DFT results

DFT (r2SCAN) predicts that F₂O₂ReSr (No. 7) has a net magnetic moment of 0.00 μB/formula unit.